DFT results

| crystal | symmetry | theory | atomic volume [Å3/atom] |
|---|---|---|---|
| Gd2Zr2O7 | Cc | r²SCAN | 13.3 |